DFT results

We ran r²SCAN+rVV10 on GaTe (R-3m) (at 300 K) and found that its median group velocity vg of the heat carriers in the direction of maximum thermal conductivity is 1.5 km s⁻¹ and its median heat-carrier lifetime in the most thermally conductive direction is 44 ps.

We ran r²SCAN+rVV10 on sodium silver thorium selenide (Na2Ag2ThSe4) (C2/m, No. 12) and found that its electron effective mass along the b axis is 0.31 mₑ, its electron effective mass along a direction 6° from [10−1] is 0.44 mₑ and its effective electron mass at 27° to the ab-plane normal is 0.82 mₑ.

When BiNiO(AsO4) (P-1) is calculated with r²SCAN+U, the E_hull is 0.0 meV atom⁻¹, the crystallographic density Dx is 6.71 g/cm3 and the E_form (SOC) is -1.410 eV per atom.

When sodium tantalum nitride (NaTaN2) (R-3m, No. 166) is calculated with r2SCAN meta-GGA, the ΔHf is -1.12 eV per atom.

When the Th-Sc-Al compound Th2ScAl3 (P63/mmc, No. 194) is calculated with r2SCAN meta-GGA, the minimum Al–Al interatomic distance is 2.81 angstrom, the Sc–Al nearest-neighbor distance is 2.92 angstrom and the Th–Al nearest-neighbor distance is 3.28 angstrom.

We ran HSE06 with spin–orbit coupling on holes in CaGaSbO5 (C2/c) and found that its Seebeck coefficient at 300 K and a carrier concentration of 1e+18 cm⁻³ is 678 μV K⁻¹, its Seebeck coefficient at 300 K and a carrier concentration of 1e+19 cm⁻³ is 480 μV K⁻¹, its Seebeck coefficient at 300 K and a carrier concentration of 1e+20 cm⁻³ is 287 μV K⁻¹ and its Seebeck coefficient at 300 K and a carrier concentration of 1e+21 cm⁻³ is 124 μV K⁻¹.

When nickel platinum sulfide (NiPtS4) (C2/m, No. 12) is calculated with r²SCAN+rVV10, the ΔHf is -0.37 eV per atom.

We ran r²SCAN with HSE06 band edges on interstitial O in Ge3O8Si (P3221, No. 154) and found that its zero-phonon transition energy for hole capture by the q = -1 defect is 3.36 eV, its reorganization energy for hole capture by the q = -1 defect is 2.10 eV, its luminescence band maximum for radiative capture of a hole by the defect with charge -1 is 1.26 eV and its PL band width W(300 K) for hole capture by the -1 state is 0.82 eV.

We ran r2SCAN meta-GGA on Ba3AgAu (P-1) and found that its ωp is 2.30 eV, its RMS Fermi velocity is 3.09 ×10⁵ m/s, its bulk resistivity × electron mean free path is 30.7 ×10⁻¹⁶ Ω m², its smallest principal plasma frequency is 1.91 eV, its maximum Drude plasma frequency is 2.77 eV and its ρ × λ (best axis) is 21.4 ×10⁻¹⁶ Ω m².

We ran r²SCAN+rVV10 on Cl8OOs2 (C2/m, No. 12) and found that its electron effective mass is 5.50 mₑ.

When the (111) surface of barium tantalum oxide (Ba3TaO6) (C2/m, No. 12) (outermost layer O, subsurface O, O and Ba) is calculated with r2SCAN meta-GGA, the mean of the two principal surface stresses (tension positive) is 0.1 N/m.

When AsReS (Pmn21, No. 31) is calculated with r2SCAN meta-GGA, the shear elastic modulus is 132 GPa and the elastic modulus is 314 GPa.